DFT results

Calculations on Ba3GeBr2 (Immm) with r2SCAN+rVV10 yield a mass per unit volume of 4.64 g/cm³, a decomposition energy ΔEd (compound minus competing phases) of -12 meV atom⁻¹, an energy of cohesion of 3.90 eV per atom and a N(EF) of 0.10 per eV per atom.
Calculations on TiRhH (P4/mmm) with DFT-r2SCAN yield a mass per unit volume of 7.99 g/cm³, a decomposition energy ΔEd (compound minus competing phases) of 85 meV atom⁻¹, an energy of cohesion of 4.74 eV per atom and a N(EF) of 0.39 per eV per atom.
Calculations on Rb2SbCl6 (P4/mmm) with DFT-r2SCAN yield a mass per unit volume of 3.11 g/cm³, a decomposition energy ΔEd (compound minus competing phases) of -15 meV atom⁻¹ and an energy of cohesion of 2.89 eV per atom.
With DFT-r2SCAN, we obtain for Ta3VC4 (R-3m) a mass per unit volume of 12.52 g/cm³, a decomposition energy ΔEd (compound minus competing phases) of 39 meV atom⁻¹, an energy of cohesion of 8.00 eV per atom and a N(EF) of 0.31 per eV per atom.
As measured, YCl3 (C2/m) has a density of 2.67 g/cm³ and a cohesive energy of 4.64 eV per atom (heats of formation). Calculations on YCl3 (C2/m) with DFT-PBE yield a mass per unit volume of 2.25 g/cm³, a decomposition energy ΔEd (compound minus competing phases) of -892 meV atom⁻¹ and an energy of cohesion of 4.48 eV per atom.
Calculations on Zr2RuN (P63/mmc) with DFT-PBEsol yield a mass per unit volume of 8.364 g/cm³, an average nearest-neighbor distance ⟨dNN⟩ of 2.388 angstrom, a unit-cell parameter a of 3.169 angstrom, a lattice parameter c of 13.58 angstrom and an average N-site bond length (6 nearest neighbors) of 2.266 angstrom.
Calculations on Y3IrAl3Si2 (P-62m) with DFT-PBE yield a mass per unit volume of 5.66 g/cm³, a decomposition energy ΔEd (compound minus competing phases) of -28 meV atom⁻¹, an energy of cohesion of 5.24 eV per atom and a N(EF) of 0.26 per eV per atom.
Calculations on Be3B12C2 (R3m) with DFT-r2SCAN yield a mass per unit volume of 2.60 g/cm³, an energy of cohesion of 5.90 eV per atom and a N(EF) of 0.165 per eV per atom.
As measured, CO2 (Pa-3) has a density of 1.56 g/cm³ (cubic, 194 K). With DFT-r2SCAN, we obtain for CO2 phase I a mass per unit volume of 1.68 g/cm³, a decomposition energy ΔEd (compound minus competing phases) of -216 meV atom⁻¹ and an energy of cohesion of 5.80 eV per atom.
With r2SCAN+rVV10, we obtain for CuMn4AsTe3 (P2221) a mass per unit volume of 5.60 g/cm³, a decomposition energy ΔEd (compound minus competing phases) of 73 meV atom⁻¹ and an energy of cohesion of 3.58 eV per atom.
With DFT-PBEsol, we obtain for LiZr2TcIn2 (P4/mmm) a mass per unit volume of 7.52 g/cm³ and a N(EF) of 0.63 per eV per atom.
Calculations on NaAg2CoF6 (Fm-3m) with r2SCAN+U yield a mass per unit volume of 5.49 g/cm³ and a decomposition energy ΔEd (compound minus competing phases) of 46 meV atom⁻¹.
Calculations on K2Co2O5 (Cmce) with r2SCAN+U yield a mass per unit volume of 2.73 g/cm³ and a decomposition energy ΔEd (compound minus competing phases) of 142 meV atom⁻¹.
With DFT-HSE06, we obtain for CaCu4P2 (R-3m) a mass per unit volume of 5.62 g/cm³ and a decomposition energy ΔEd (compound minus competing phases) of 23 meV atom⁻¹.
With r2SCAN+U+rVV10, we obtain for MgTiSeCl3 (P3m1) a mass per unit volume of 3.15 g/cm³.
With DFT-r2SCAN, we obtain for HfTiGaC (P-3m1) a mass per unit volume of 8.55 g/cm³, a decomposition energy ΔEd (compound minus competing phases) of 44 meV atom⁻¹, an energy of cohesion of 6.19 eV per atom and a N(EF) of 0.30 per eV per atom.
With r2SCAN+U, we obtain for Fe3TiO6 (P1) a mass per unit volume of 5.00 g/cm³.
Calculations on BAl2As3 (Imm2) with DFT-PBEsol yield a mass per unit volume of 4.099 g/cm³, an average nearest-neighbor distance ⟨dNN⟩ of 2.215 angstrom, a unit-cell parameter a of 3.757 angstrom, a b-axis length of 11.42 angstrom, a lattice parameter c of 5.468 angstrom and an average B-site bond length (4 nearest neighbors) of 2.139 angstrom.
With DFT-r2SCAN, we obtain for melilite-type Ba2MnSi2O7 a mass per unit volume of 4.41 g/cm³, a decomposition energy ΔEd (compound minus competing phases) of -22 meV atom⁻¹ and an energy of cohesion of 6.08 eV per atom.
With r2SCAN+rVV10, we obtain for Hg3P2Cl2 (C2/m) a mass per unit volume of 5.96 g/cm³, a decomposition energy ΔEd (compound minus competing phases) of 98 meV atom⁻¹ and an energy of cohesion of 2.08 eV per atom.
Calculations on UPt3B2 (P6/mmm) with DFT-PBE yield a mass per unit volume of 16.20 g/cm³, a decomposition energy ΔEd (compound minus competing phases) of 274 meV atom⁻¹, an energy of cohesion of 6.16 eV per atom and a N(EF) of 1.22 per eV per atom.
With DFT-r2SCAN, we obtain for KMgP (P4/nmm) a mass per unit volume of 2.10 g/cm³, a decomposition energy ΔEd (compound minus competing phases) of -167 meV atom⁻¹ and an energy of cohesion of 2.79 eV per atom.
With r2SCAN+rVV10, we obtain for BaCrUO7 (Cmcm) a mass per unit volume of 6.78 g/cm³, a decomposition energy ΔEd (compound minus competing phases) of 195 meV atom⁻¹ and an energy of cohesion of 5.87 eV per atom.
With r2SCAN+rVV10, we obtain for cubic Rb2AgSbCl6 a mass per unit volume of 3.48 g/cm³, a decomposition energy ΔEd (compound minus competing phases) of 17 meV atom⁻¹ and an energy of cohesion of 3.07 eV per atom.
Calculations on Co2AlB2 (Cmmm) with DFT-r2SCAN yield a mass per unit volume of 6.26 g/cm³, a decomposition energy ΔEd (compound minus competing phases) of 69 meV atom⁻¹, an energy of cohesion of 5.35 eV per atom and a N(EF) of 0.31 per eV per atom.
Calculations on BeHCO (P-3m1) with optB86b-vdW yield a mass per unit volume of 1.99 g/cm³ and a decomposition energy ΔEd (compound minus competing phases) of 126 meV atom⁻¹.
Calculations on Sr5Cu2F12 (C2/m) with r2SCAN+rVV10 yield a mass per unit volume of 4.46 g/cm³, a decomposition energy ΔEd (compound minus competing phases) of 89 meV atom⁻¹ and an energy of cohesion of 5.10 eV per atom.
Measurements on VO2 (Pnma) find a density of 4 g/cm³ (paramontroseite, orthorhombic). Measurements on VO2 (monoclinic, P21/c) find a cohesive energy of 5.9241 eV per atom (0 K). With DFT-r2SCAN, we obtain for paramontroseite VO2 a mass per unit volume of 4.35 g/cm³, a decomposition energy ΔEd (compound minus competing phases) of 68 meV atom⁻¹, an energy of cohesion of 6.02 eV per atom and a N(EF) of 0.41 per eV per atom.
With DFT-r2SCAN, we obtain for MgNi2Sn (Fm-3m) a mass per unit volume of 7.58 g/cm³, an energy of cohesion of 3.80 eV per atom and a N(EF) of 0.48 per eV per atom.
Calculations on Fe2Cr3O12 (R32) with r2SCAN+U yield a mass per unit volume of 2.87 g/cm³.
With r2SCAN+rVV10, we obtain for MgGa2GeO6 (R3) a mass per unit volume of 5.80 g/cm³ and an energy of cohesion of 5.15 eV per atom.
Calculations on KMnSe2 (C2/c) with DFT-PBE yield a mass per unit volume of 3.54 g/cm³ and an energy of cohesion of 3.29 eV per atom.